Computed values

* tetragonal intermetallic Y₅Sc₄Ga₄ (I4/m): r2SCAN, with independent particles film extinction coefficient at 193 nm 2.13, n (film, λ = 193 nm) 1.54